Computed values

Formula  Space group  Functional  Wavelength of the reflectance dip [nm]  Reflectivity at the dip [%]
Sr4CrTa3O12  Im-3m, No. 229  r2SCAN+U  670  1